Computed values

Crystal  Space group  Method  Result
FeV2O4  I41/amd  r²SCANh  cell volume 299.0 Å³; number of formula units Z 4
cubic Sc3Sn  Pm-3m  GGA-PBEsol  volume of the conventional unit cell 87.88 Å³; number of atoms in the cell 4
cubic LiPdAl2  Fm-3m  r²SCAN+rVV10  unit cell volume 221.5 Å³; number of formula units Z 4
cubic K3SbS4  I-43m  LAK  unit cell volume (Z = 2) 463.1 Å³; volume per atom 28.95 Å³
orthorhombic TiMoPd6  Pmm2  r²SCAN  unit cell volume (8 atoms) 118.5 Å³
Fe2Mo3O8  P63mc  r²SCAN+U  unit cell volume 293.0 Å³; number of atoms in the cell 26
orthorhombic NaTaWO6  Imma  r²SCAN  cell volume 553.0 Å³; number of atoms in the cell 36
Co2Pt2NiAl  P4mm  PET-OMat-S (machine-learned potential)  conventional cell volume 77.06 Å³; number of atoms in the cell 6
cubic Pd  Fm-3m  r²SCAN  cell volume 59.73 Å³; number of atoms in the cell 4; volume per atom 14.93 Å³
orthorhombic SrAg2SiSe4  I222  r²SCAN+rVV10  unit cell volume 393.1 Å³; number of formula units Z 2; volume per atom 24.57 Å³
tetragonal CaPt3Si  P4mm  r²SCAN  conventional cell volume 89.25 Å³; number of formula units Z 1
orthorhombic TiGe  Immm  HSE03  conventional cell volume (Z = 8) 263.6 Å³; volume per atom 16.48 Å³
trigonal ScGe2SbSe5  P3m1  rVV10  cell volume 226.2 Å³; number of formula units Z 1; volume per atom 25.14 Å³
rock-salt YN  Fm-3m  LDA  unit cell volume 111.7 Å³; number of formula units Z 4
monoclinic CaMg2Sb2  C2/m  LDA  cell volume (10 atoms) 267.4 Å³
rhombohedral GeVTe3  R-3  r²SCAN+rVV10  volume of the conventional unit cell (hexagonal axes) 852.8 Å³; number of atoms in the cell 30